DFT results

r2SCAN+U run on Cu3 Mn1 O6 (P21/c) finished: C46 = 14.6 GPa
r2SCAN meta-GGA run on In1 O6 Pd1 Sr2 (P21/c) finished: C46 = 2.2 GPa
r2SCAN meta-GGA run on In5 Ru2 Y4 (P2/m) finished: C46 = 7.0 GPa
r2SCAN meta-GGA run on Al12 Ru4 Y3 (P63/mmc) finished: C11 = 248 GPa, C12 = 90.8 GPa, C13 = 61.0 GPa, C33 = 256 GPa, C44 = 74.7 GPa
r2SCAN meta-GGA run on B5 H2 K1 O9 (P21/c) finished: C44 = 12.9 GPa, C55 = 12.8 GPa, C66 = 46.9 GPa, C15 = 1.5 GPa, C25 = -1.3 GPa, C35 = -2.3 GPa
r2SCAN meta-GGA run on Ag2 B2 S1 Se3 (C2) finished: C11 = 93.7 GPa, C12 = 60.3 GPa, C13 = 63.1 GPa, C22 = 132 GPa, C23 = 73.7 GPa, C33 = 131 GPa
r2SCAN meta-GGA run on B4 Cr2 V1 W3 (Amm2) finished: C44 = 235 GPa, C55 = 256 GPa, C66 = 262 GPa
r2SCAN+rVV10 run on C12H26Cl2N2O2 (P-1) finished: C45 = -1.1 GPa, C46 = 0.8 GPa, C56 = 1.8 GPa
r2SCAN+U run on Nb1 O8 V3 (Cm) finished: C46 = -8.4 GPa
r2SCAN meta-GGA run on Al3 La2 Pd4 Zn1 (P-4m2) finished: C11 = 128 GPa, C12 = 79.7 GPa, C13 = 93.8 GPa, C33 = 124 GPa, C44 = 22.2 GPa, C66 = 0.9 GPa
r2SCAN meta-GGA run on SrCaGa2N2 (P4mm) finished: C11 = 124 GPa, C12 = 34.6 GPa, C13 = 37.5 GPa, C33 = 203 GPa, C44 = 30.8 GPa, C66 = 43.7 GPa
r2SCAN+U run on BaDyFe4O7 (P21) finished: C11 = 151 GPa, C12 = 107 GPa, C13 = 79.4 GPa, C22 = 185 GPa, C23 = 103 GPa, C33 = 166 GPa